DFT results

According to r2SCAN with HSE06 band edges, Vac(F) in LiTaF6 (lithium hexafluorotantalate) (R-3) has an E(0/1+) - E_VBM of 6.75 eV and an E_CBM - E(0/1+) of 1.87 eV.

At the r2SCAN with HSE06 band edges level, Al(C) in antifluorite beryllium carbide (remark: further charges may be stable) shows an E(1−/0) - E_VBM of 1.41 eV and an E_CBM - E(1−/0) of 0.50 eV.

According to r2SCAN with HSE06 band edges, N(O) in rutile hafnia (P42/mnm) (remark: further charges may be stable) has an E(1−/0) - E_VBM of 1.90 eV and an E_CBM - E(1−/0) of 3.73 eV.

At the HSE06 level, Sn(Sb) in Cu3SbSe3 (Pnma) shows an E(1−/0) - E_VBM of 0.03 eV and an E_CBM - E(1−/0) of 1.29 eV.

According to HSE06, Sb on Ge's site in Mg2GeSe4 (Pnma) has an E(0/1+) - E_VBM of 1.55 eV, an E_CBM - E(0/1+) of 0.88 eV, an E(1−/0) - E_VBM of 1.77 eV and an E_CBM - E(1−/0) of 0.65 eV.

According to PBE0, a vacancy of Zn next to a vacancy of Zn in InGaZnO4 (P2/m) (an ordered alloy) (remark: v_Zn–v_Zn can rearrange into a lower defect) has an E(3−/1−) - E_VBM of 2.41 eV.

At the r2SCAN+rVV10 with HSE06 band edges level, a vanadium dopant on a Zn site in ordered Hg0.25Zn0.75Te (Pmn21) (crystallographic site 2a located at 0, 0.83, 0.5) (remark: further charges may be stable) shows an E(0/1+) - E_VBM of 0.74 eV and an E_CBM - E(0/1+) of 0.90 eV.

At the r2SCAN+rVV10 with HSE06 band edges level, F(Te) in BaYCuTe3 (Cmcm) (Wyckoff position 8f (0, 0.36, 0.56)) shows an E(0/1+) - E_VBM of 1.13 eV and an E_CBM - E(0/1+) of 0.03 eV.

According to HSE06, F(O) in CsLiSO4 (lithium cesium sulfate) (Pnma) (direct coordinates 0.04 0.25 0.58, Wyckoff symbol 4c) (remark: The perfect crystal gains by a distortion that a defect or a carrier set off in another calculation, so it is probably unstable at 0 K, and these numbers are for the undistorted form) has an E(1−/1+) - E_VBM of 3.61 eV and an E_CBM - E(1−/1+) of 3.52 eV.

At the HSE06 level, Vac(Se) in In2SeS2 (P-3m1) (remark: further charges may be stable; By its imaginary polar vibration the perfect crystal would distort at 0 K, and these numbers are for the undistorted form) shows an E(1+/2+) - E_VBM of 1.05 eV, an E_CBM - E(1+/2+) of 0.00 eV, an E(0/1+) - E_VBM of 1.05 eV and an E_CBM - E(0/1+) of 0.00 eV.

At the HSE06 level, C(O) in melt-quenched amorphous Zr0.1818Al0.1818O0.6364 (⟨…⟩ over sites) (remark: this method failed its lab check; a learned potential made the glass) shows an E(1+/2+) - E_VBM of 2.88 eV, an E_CBM - E(1+/2+) of 2.39 eV, an E(0/1+) - E_VBM of 3.13 eV, an E_CBM - E(0/1+) of 2.14 eV, an E(1−/0) - E_VBM of 3.56 eV and an E_CBM - E(1−/0) of 1.71 eV.

At the HSE06 level, Zr(La) in La4Bi2S9 (Pnma) (direct coordinates 0.05 0.25 0.24, Wyckoff symbol 4c) shows an E(1−/1+) - E_VBM of 1.48 eV and an E_CBM - E(1−/1+) of 0.22 eV.